Calculated properties

O on P's site in Ag2Cd3P10 [R3m] (site 9b at 0.18 0.82 0.24) was studied in r2SCAN with HSE06 band edges (remark: further charges may be stable), where its zero-phonon transition energy for hole capture by the q = -1 defect equals 0.81 eV, its E_rel (h⁺ capture at q = -1) equals 0.25 eV, its average vibrational quantum for hole capture by a center of charge -1 equals 24 meV, its S (Huang–Rhys, lower bound) for h⁺ capture at q = -1 equals 10.3, its classical barrier height Eb for nonradiative h⁺ capture at q = -1 equals 0.33 eV and its PL peak position for radiative hole capture by the -1 charge state equals 0.57 eV.

Within r2SCAN with HSE06 band edges, interstitial H in SrCuSeF [P4/nmm] is found to have a zero-phonon transition energy for hole capture by the q = -1 defect of 1.47 eV, an E_rel (h⁺ capture at q = -1) of 0.42 eV, an average vibrational quantum for hole capture by a center of charge -1 of 83 meV and a PL peak position for radiative hole capture by the -1 charge state of 1.05 eV.

Within r2SCAN with HSE06 band edges, Al on the Ge site in LaGeBO5 stillwellite [No. 144] is found to have a zero-phonon line energy E_ZPL for capture of an electron by the defect with charge 0 of 4.90 eV, a dFC (electron capture, initial charge state 0) of 1.41 eV, a mean phonon energy Eph for capture of an electron by the 0 charge state of 54 meV, a lower limit of the Huang-Rhys parameter for electron capture at q = 0 of 26.2, a classical energy barrier to non-radiative electron capture by the defect in charge state 0 of 2.15 eV and a vertical emission energy for radiative electron capture by the 0 state of 3.48 eV.

A Pd-site vacancy in Rb2Pd3Se4 [No. 70] (site at 0.12 0.12 0.12, multiplicity 8, Wyckoff letter a) was studied in r2SCAN+rVV10 with HSE06 band edges, where its zero-phonon line energy E_ZPL for capture of an electron by the defect with charge 0 equals 0.84 eV, its dFC (electron capture, initial charge state 0) equals 0.29 eV, its mean phonon energy Eph for capture of an electron by the 0 charge state equals 9 meV, its lower limit of the Huang-Rhys parameter for electron capture at q = 0 equals 31.4, its classical energy barrier to non-radiative electron capture by the defect in charge state 0 equals 0.26 eV and its vertical emission energy for radiative electron capture by the 0 state equals 0.55 eV.

A Te-site vacancy in Cd7ZnTe8 [No. 216] (reduced coordinates (0.38, 0.38, 0.38), position 16e) was studied in r2SCAN+rVV10 with HSE06 band edges (remark: further charges may be stable), where its zero-phonon transition energy for hole capture by the q = +1 defect equals 1.19 eV.

Within r2SCAN with HSE06 band edges, an O-site vacancy in SrLaGa3O7 [No. 35] (Wyckoff position 4d (0.15, 0, 0.81)) (remark: further charges may be stable) is found to have a zero-phonon transition energy for hole capture by the q = 0 defect of 2.67 eV, an E_rel (h⁺ capture at q = 0) of 1.15 eV, an average vibrational quantum for hole capture by a center of charge 0 of 46 meV, a S (Huang–Rhys, lower bound) for h⁺ capture at q = 0 of 24.7, a classical barrier height Eb for nonradiative h⁺ capture at q = 0 of 0.50 eV and a PL peak position for radiative hole capture by the 0 charge state of 1.52 eV.

Within r2SCAN with HSE06 band edges, Co on the Mg site in Mg3HgS4 [No. 31] (site at 0 0.17 0, multiplicity 2, Wyckoff letter a) is found to have a zero-phonon line energy E_ZPL for capture of an electron by the defect with charge +1 of 2.47 eV, a dFC (electron capture, initial charge state +1) of 0.38 eV, a mean phonon energy Eph for capture of an electron by the +1 charge state of 35 meV, a lower limit of the Huang-Rhys parameter for electron capture at q = +1 of 10.7, a classical energy barrier to non-radiative electron capture by the defect in charge state +1 of 2.89 eV and a vertical emission energy for radiative electron capture by the +1 state of 2.09 eV.

An Al-site vacancy in ZnAl2Se4 [No. 82] (2b (0, 0, 0.5)) was studied in r2SCAN with HSE06 band edges, where its zero-phonon line energy E_ZPL for capture of an electron by the defect with charge -2 equals 0.99 eV, its dFC (electron capture, initial charge state -2) equals 0.35 eV, its mean phonon energy Eph for capture of an electron by the -2 charge state equals 31 meV, its lower limit of the Huang-Rhys parameter for electron capture at q = -2 equals 11.2, its classical energy barrier to non-radiative electron capture by the defect in charge state -2 equals 0.29 eV and its vertical emission energy for radiative electron capture by the -2 state equals 0.64 eV.

Within HSE, S on N's site in Si2ON2 [Cmc21] is found to have a zero-phonon transition energy for hole capture by the q = -2 defect of 5.61 eV and an emission FWHM at 300 K for hole capture in charge state -2 of 0.88 eV.

P on N's site in BeCN2 [I-42d] was studied in r2SCAN with HSE06 band edges (remark: further charges may be stable), where its zero-phonon transition energy for hole capture by the q = -2 defect equals 3.68 eV, its E_rel (h⁺ capture at q = -2) equals 0.70 eV, its average vibrational quantum for hole capture by a center of charge -2 equals 96 meV and its PL peak position for radiative hole capture by the -2 charge state equals 2.99 eV.

Within r2SCAN with HSE06 band edges, Al on Si's site in Y2Si2O7 [P21/m] (site 2e at 0.15 0.25 0.57) (remark: further charges may be stable) is found to have a zero-phonon line energy E_ZPL for capture of an electron by the defect with charge 0 of 5.45 eV, a dFC (electron capture, initial charge state 0) of 1.42 eV, a mean phonon energy Eph for capture of an electron by the 0 charge state of 55 meV, a lower limit of the Huang-Rhys parameter for electron capture at q = 0 of 26.1, a classical energy barrier to non-radiative electron capture by the defect in charge state 0 of 2.84 eV and a vertical emission energy for radiative electron capture by the 0 state of 4.03 eV.

A S-on-Cd antisite defect in Ag4CdSi2S7 [No. 9] was studied in r2SCAN with HSE06 band edges, where its zero-phonon line energy E_ZPL for capture of an electron by the defect with charge -1 equals 0.97 eV, its dFC (electron capture, initial charge state -1) equals 0.36 eV, its mean phonon energy Eph for capture of an electron by the -1 charge state equals 41 meV, its classical energy barrier to non-radiative electron capture by the defect in charge state -1 equals 0.25 eV, its vertical emission energy for radiative electron capture by the -1 state equals 0.60 eV and its emission FWHM at 300 K for electron capture in charge state -1 equals 0.35 eV.

Within r2SCAN+rVV10 with HSE06 band edges, C on the P site in o-SiP (site at 0 0.11 0.35, multiplicity 4, Wyckoff letter a) is found to have a zero-phonon line energy E_ZPL for capture of an electron by the defect with charge 0 of 0.97 eV, a dFC (electron capture, initial charge state 0) of 0.13 eV, a mean phonon energy Eph for capture of an electron by the 0 charge state of 51 meV, a lower limit of the Huang-Rhys parameter for electron capture at q = 0 of 2.6, a classical energy barrier to non-radiative electron capture by the defect in charge state 0 of 1.31 eV and a vertical emission energy for radiative electron capture by the 0 state of 0.83 eV.

Within r2SCAN+rVV10 with HSE06 band edges, F on the Se site in Ga2TeSe4 [No. 87] is found to have a zero-phonon line energy E_ZPL for capture of an electron by the defect with charge 0 of 1.20 eV, a dFC (electron capture, initial charge state 0) of 1.07 eV, a mean phonon energy Eph for capture of an electron by the 0 charge state of 9 meV, a lower limit of the Huang-Rhys parameter for electron capture at q = 0 of 116.9 and a classical energy barrier to non-radiative electron capture by the defect in charge state 0 of 0.00 eV.

An Er self-interstitial in Er2MgSe4 spinel was studied in r2SCAN+rVV10 with HSE06 band edges (remark: further charges may be stable), where its zero-phonon transition energy for hole capture by the q = +2 defect equals 1.62 eV, its E_rel (h⁺ capture at q = +2) equals 0.22 eV, its PL peak position for radiative hole capture by the +2 charge state equals 1.41 eV and its emission FWHM at 300 K for hole capture in charge state +2 equals 0.25 eV.

Rb vacancy in Rb4Th2(P2Se6)3 [P-1] (site 2i at 0.3 0.83 0.65) was studied in r2SCAN+rVV10 with HSE06 band edges (remark: further charges may be stable), where its zero-phonon line energy E_ZPL for capture of an electron by the defect with charge 0 equals 1.73 eV, its dFC (electron capture, initial charge state 0) equals 0.57 eV, its mean phonon energy Eph for capture of an electron by the 0 charge state equals 27 meV, its lower limit of the Huang-Rhys parameter for electron capture at q = 0 equals 21.1, its classical energy barrier to non-radiative electron capture by the defect in charge state 0 equals 0.59 eV and its vertical emission energy for radiative electron capture by the 0 state equals 1.16 eV.

Mn on the Sn site in cubic BaSnO3 [No. 221] was studied in HSE, where its zero-phonon transition energy for hole capture by the q = -1 defect equals 1.96 eV, its E_rel (h⁺ capture at q = -1) equals 0.94 eV, its average vibrational quantum for hole capture by a center of charge -1 equals 66 meV, its S (Huang–Rhys, lower bound) for h⁺ capture at q = -1 equals 14.2, its classical barrier height Eb for nonradiative h⁺ capture at q = -1 equals 0.28 eV and its PL peak position for radiative hole capture by the -1 charge state equals 1.02 eV.

Within r2SCAN with HSE06 band edges, a Bi-site vacancy in SrBiO2Br [No. 63] is found to have a zero-phonon line energy E_ZPL for capture of an electron by the defect with charge -2 of 1.88 eV, a dFC (electron capture, initial charge state -2) of 0.89 eV, a mean phonon energy Eph for capture of an electron by the -2 charge state of 39 meV, a lower limit of the Huang-Rhys parameter for electron capture at q = -2 of 22.8, a classical energy barrier to non-radiative electron capture by the defect in charge state -2 of 0.28 eV and a vertical emission energy for radiative electron capture by the -2 state of 0.99 eV.

Fe at an interstitial site in polar orthorhombic HfO2 [No. 29] was studied in r2SCAN with HSE06 band edges (remark: further charges may be stable), where its zero-phonon line energy E_ZPL for capture of an electron by the defect with charge +3 equals 4.04 eV, its dFC (electron capture, initial charge state +3) equals 0.88 eV, its mean phonon energy Eph for capture of an electron by the +3 charge state equals 69 meV, its lower limit of the Huang-Rhys parameter for electron capture at q = +3 equals 12.8 and its vertical emission energy for radiative electron capture by the +3 state equals 3.17 eV.

Within r2SCAN with HSE06 band edges, N on O's site in MgSiO3 [Pbca] (site 8c at 0.17 0.2 0.72) (remark: further charges may be stable) is found to have a zero-phonon line energy E_ZPL for capture of an electron by the defect with charge 0 of 3.94 eV, a dFC (electron capture, initial charge state 0) of 1.39 eV, a mean phonon energy Eph for capture of an electron by the 0 charge state of 90 meV, a lower limit of the Huang-Rhys parameter for electron capture at q = 0 of 15.3, a classical energy barrier to non-radiative electron capture by the defect in charge state 0 of 1.17 eV and a vertical emission energy for radiative electron capture by the 0 state of 2.55 eV.

S on Ga's site in CaGa2S4 [Fddd] (site 32h at 0.12 0.26 0.75) was studied in r2SCAN with HSE06 band edges, where its zero-phonon line energy E_ZPL for capture of an electron by the defect with charge 0 equals 1.98 eV, its dFC (electron capture, initial charge state 0) equals 0.52 eV, its mean phonon energy Eph for capture of an electron by the 0 charge state equals 27 meV, its lower limit of the Huang-Rhys parameter for electron capture at q = 0 equals 19.4, its classical energy barrier to non-radiative electron capture by the defect in charge state 0 equals 1.04 eV and its vertical emission energy for radiative electron capture by the 0 state equals 1.47 eV.

A Zn-site vacancy in defect chalcopyrite ZnGa2Se4 was studied in r2SCAN with HSE06 band edges, where its zero-phonon line energy E_ZPL for capture of an electron by the defect with charge -1 equals 1.41 eV, its dFC (electron capture, initial charge state -1) equals 0.31 eV, its mean phonon energy Eph for capture of an electron by the -1 charge state equals 23 meV, its lower limit of the Huang-Rhys parameter for electron capture at q = -1 equals 13.3, its classical energy barrier to non-radiative electron capture by the defect in charge state -1 equals 1.00 eV and its vertical emission energy for radiative electron capture by the -1 state equals 1.11 eV.

C on the N site in Ca6GaN5 [No. 193] (Wyckoff site 6g, x = 0.7, y = 0, z = 0.25) was studied in r2SCAN with HSE06 band edges, where its zero-phonon transition energy for hole capture by the q = -1 defect equals 1.47 eV, its E_rel (h⁺ capture at q = -1) equals 0.45 eV, its average vibrational quantum for hole capture by a center of charge -1 equals 56 meV, its S (Huang–Rhys, lower bound) for h⁺ capture at q = -1 equals 8.1, its classical barrier height Eb for nonradiative h⁺ capture at q = -1 equals 0.56 eV and its PL peak position for radiative hole capture by the -1 charge state equals 1.01 eV.

Within r2SCAN with HSE06 band edges, an O-site vacancy in Ca4Ta2O9 [No. 14] (reduced coordinates (0.2, 0.7, 0.63), position 4e) is found to have a zero-phonon transition energy for hole capture by the q = +1 defect of 3.76 eV, an E_rel (h⁺ capture at q = +1) of 1.35 eV, an average vibrational quantum for hole capture by a center of charge +1 of 53 meV, a S (Huang–Rhys, lower bound) for h⁺ capture at q = +1 of 25.5 and a PL peak position for radiative hole capture by the +1 charge state of 2.41 eV.

An O self-interstitial in benitoite-type KMgP3O9 was studied in r2SCAN with HSE06 band edges (remark: further charges may be stable), where its zero-phonon line energy E_ZPL for capture of an electron by the defect with charge -1 equals 3.24 eV, its dFC (electron capture, initial charge state -1) equals 1.60 eV, its mean phonon energy Eph for capture of an electron by the -1 charge state equals 91 meV, its lower limit of the Huang-Rhys parameter for electron capture at q = -1 equals 17.5, its classical energy barrier to non-radiative electron capture by the defect in charge state -1 equals 0.42 eV and its vertical emission energy for radiative electron capture by the -1 state equals 1.64 eV.

Within r2SCAN with HSE06 band edges, N on the O site in NaPrO2 [No. 141] (remark: further charges may be stable) is found to have a zero-phonon line energy E_ZPL for capture of an electron by the defect with charge 0 of 2.50 eV, a dFC (electron capture, initial charge state 0) of 0.95 eV, a mean phonon energy Eph for capture of an electron by the 0 charge state of 46 meV, a lower limit of the Huang-Rhys parameter for electron capture at q = 0 of 20.7, a classical energy barrier to non-radiative electron capture by the defect in charge state 0 of 0.64 eV and a vertical emission energy for radiative electron capture by the 0 state of 1.55 eV.

Within r2SCAN with HSE06 band edges, V on Ta's site in Ba5Ta4O15 [P-3m1] (site 2c at 0 0 0.31) is found to have a zero-phonon line energy E_ZPL for capture of an electron by the defect with charge +3 of 3.78 eV, a dFC (electron capture, initial charge state +3) of 1.15 eV, a mean phonon energy Eph for capture of an electron by the +3 charge state of 83 meV, a lower limit of the Huang-Rhys parameter for electron capture at q = +3 of 13.8, a classical energy barrier to non-radiative electron capture by the defect in charge state +3 of 1.51 eV and a vertical emission energy for radiative electron capture by the +3 state of 2.63 eV.

Within r2SCAN with HSE06 band edges, a Ca self-interstitial in CaAl2O4 [No. 11] (remark: further charges may be stable) is found to have a zero-phonon transition energy for hole capture by the q = +1 defect of 5.23 eV, an E_rel (h⁺ capture at q = +1) of 0.78 eV, an average vibrational quantum for hole capture by a center of charge +1 of 75 meV, a S (Huang–Rhys, lower bound) for h⁺ capture at q = +1 of 10.4, a classical barrier height Eb for nonradiative h⁺ capture at q = +1 of 6.33 eV and a PL peak position for radiative hole capture by the +1 charge state of 4.45 eV.

Within r2SCAN with HSE06 band edges, Sm on the La site in tetragonal LaOF is found to have a zero-phonon transition energy for hole capture by the q = -1 defect of 5.53 eV, an E_rel (h⁺ capture at q = -1) of 0.88 eV, an average vibrational quantum for hole capture by a center of charge -1 of 47 meV, a S (Huang–Rhys, lower bound) for h⁺ capture at q = -1 of 18.8, a classical barrier height Eb for nonradiative h⁺ capture at q = -1 of 6.12 eV and a PL peak position for radiative hole capture by the -1 charge state of 4.65 eV.

Within r2SCAN with HSE06 band edges, Fe on Bi's site in BiPO4 [P21/m] is found to have a zero-phonon transition energy for hole capture by the q = -1 defect of 2.73 eV, an E_rel (h⁺ capture at q = -1) of 1.11 eV, an average vibrational quantum for hole capture by a center of charge -1 of 70 meV, a classical barrier height Eb for nonradiative h⁺ capture at q = -1 of 0.59 eV, a PL peak position for radiative hole capture by the -1 charge state of 1.62 eV and an emission FWHM at 300 K for hole capture in charge state -1 of 0.70 eV.

Li on the Sr site in Sr3AlAs3 [No. 64] (8f site at (0, 0.17, 0.15)) was studied in r2SCAN+rVV10 with HSE06 band edges (remark: further charges may be stable), where its zero-phonon line energy E_ZPL for capture of an electron by the defect with charge 0 equals 1.29 eV, its dFC (electron capture, initial charge state 0) equals 0.27 eV, its mean phonon energy Eph for capture of an electron by the 0 charge state equals 23 meV, its lower limit of the Huang-Rhys parameter for electron capture at q = 0 equals 11.5, its classical energy barrier to non-radiative electron capture by the defect in charge state 0 equals 0.99 eV and its vertical emission energy for radiative electron capture by the 0 state equals 1.03 eV.

Cr on the Cu site in Cu3VTe3S [No. 160] was studied in r2SCAN with HSE06 band edges, where its zero-phonon transition energy for hole capture by the q = -1 defect equals 0.85 eV, its E_rel (h⁺ capture at q = -1) equals 0.08 eV, its PL peak position for radiative hole capture by the -1 charge state equals 0.77 eV and its emission FWHM at 300 K for hole capture in charge state -1 equals 0.15 eV.